{"compound": "Ba2MgB6O12", "space_group": "R-3", "system": "O self-interstitial", "method": "r²SCAN with HSE06 band edges", "remark": "further charges may be stable", "(2+/+) charge transition level below the CBM [eV]": 7.19, "(+/0) charge transition level above the VBM [eV]": 0.36, "(+/0) charge transition level below the CBM [eV]": 6.83}
{"compound": "α-TiNBr", "space_group": "Pmmn", "system": "Br vacancy", "method": "r²SCAN+rVV10 with HSE06 band edges", "remark": "further charges may be stable", "(+/0) charge transition level below the CBM [eV]": 0.01}
{"compound": "ZrS3", "space_group": "P21/m", "system": "N incorporated on the S sublattice, on the 2e position, fractional coordinates 0.63, 0.25, 0.83", "method": "r²SCAN+rVV10 with HSE06 band edges", "(2+/+) charge transition level below the CBM [eV]": 1.87, "(+/0) charge transition level above the VBM [eV]": 0.59, "(+/0) charge transition level below the CBM [eV]": 1.40, "(0/−) charge transition level above the VBM [eV]": 1.25, "(0/−) charge transition level below the CBM [eV]": 0.73}
{"compound": "AgAlSiSe4", "space_group": "I-4", "system": "Ti on Al's site", "method": "DD-RSH-CAM", "(+/0) charge transition level below the CBM [eV]": 3.00, "(0/−) charge transition level above the VBM [eV]": 2.23}
{"compound": "WO3", "space_group": "P-421m", "system": "interstitial Li", "method": "r²SCAN with HSE06 band edges", "remark": "The perfect crystal gains by a distortion that a defect or a carrier set off in another calculation, so it is probably unstable at 0 K, and these numbers are for the undistorted form", "(+/0) charge transition level below the CBM [eV]": 0.01}
{"compound": "Rb5LiO2Te", "space_group": "P4/mmm", "system": "O antisite on the Te site", "method": "r²SCAN+rVV10 with HSE06 band edges", "(+/0) charge transition level below the CBM [eV]": 1.42}
{"compound": "InNbO4", "space_group": "C2/m", "system": "N on O's site, site 4i at 0.25 0 0.65", "method": "r²SCAN with HSE06 band edges", "(3+/2+) charge transition level below the CBM [eV]": 4.01}
{"compound": "YVO4", "space_group": "I41/amd", "system": "interstitial V", "method": "DD-RSH-CAM", "remark": "further charges may be stable", "(4+/3+) charge transition level below the CBM [eV]": 5.08, "(3+/+) charge transition level below the CBM [eV]": 3.53}
{"compound": "ilmenite-type ZnSnO3", "space_group": "R-3", "system": "interstitial O", "method": "r²SCAN with HSE06 band edges", "(2+/+) charge transition level below the CBM [eV]": 2.77, "(+/0) charge transition level above the VBM [eV]": 1.23, "(+/0) charge transition level below the CBM [eV]": 2.13, "(0/2−) charge transition level above the VBM [eV]": 2.91, "(0/2−) charge transition level below the CBM [eV]": 0.45}
{"compound": "BaZnO2", "space_group": "P3121", "system": "Al incorporated on the Zn sublattice", "method": "r²SCAN with HSE06 band edges", "remark": "further charges may be stable", "(+/0) charge transition level below the CBM [eV]": 0.03}
{"compound": "10H-SiC", "space_group": "P3m1", "system": "C vacancy, site 1a: 0 0 0.48", "method": "r²SCAN with HSE06 band edges", "(−/2−) charge transition level below the CBM [eV]": 0.03}
{"compound": "Na3VO4·3H2O", "space_group": "R3", "system": "O vacancy, site 3a: 0 0 0.81", "method": "HSE06", "remark": "further charges may be stable", "(+/0) charge transition level below the CBM [eV]": 1.99}
{"compound": "Mg3ZnO4", "space_group": "P4/mmm", "system": "Al on Zn's site", "method": "r²SCAN with HSE06 band edges", "(+/0) charge transition level below the CBM [eV]": 0.03}
{"compound": "monoclinic HfO2", "space_group": "P21/c", "system": "interstitial Cu", "method": "r²SCAN with HSE06 band edges", "remark": "further charges may be stable", "(3+/2+) charge transition level below the CBM [eV]": 4.78, "(2+/+) charge transition level above the VBM [eV]": 2.29, "(2+/+) charge transition level below the CBM [eV]": 3.40, "(+/−) charge transition level above the VBM [eV]": 4.67, "(+/−) charge transition level below the CBM [eV]": 1.02}